BaAgScSe3 (Cmcm) | r2SCAN+rVV10 | heat capacity at 50 K and constant volume: 65.4 J/(mol K) | heat capacity at 100 K and constant volume: 113.4 J/(mol K) | heat capacity at 200 K and constant volume: 138.6 J/(mol K) | heat capacity at 298 K and constant volume: 144.6 J/(mol K) | heat capacity at 600 K and constant volume: 148.2 J/(mol K) | heat capacity at 1000 K and constant volume: 149.4 J/(mol K)
layered perovskite Sr2VO4, -1.5% biaxial strain in the (001) plane | PBEsol+DMFT | electronic heat capacity coefficient: 29.302 mJ/(mol K²)
Pb7Sb2F20 (C2/m) | a learned potential, harmonic, at constant volume, without any electrons' part, on a structure that the potential relaxed and DFT didn't | lattice specific heat Cv at 298 K (harmonic phonons, ML potential): 664 J/(mol K)
Y6Co2Pt (Immm) | r2SCAN | convex hull distance ΔE_hull: 55 meV atom⁻¹ | cohesive energy of the solid: 4.76 eV atom⁻¹ | DOS at EF: 0.81 per eV per atom | unrenormalised electronic heat capacity coefficient: 17.28 mJ/(mol K²) | crystallographic density Dx: 6.50 g cm⁻³ | spin-orbit-corrected formation energy per atom: -0.330 eV atom⁻¹